At the WC level, cubic Co₄HfIn₄Pt₄Zr₃ (space group P4̄3m) (up-up-down-down antiferromagnetic order) (remark: doubtful) shows an energy relative to the state initialized with parallel spins of 3.774 meV per Co atom.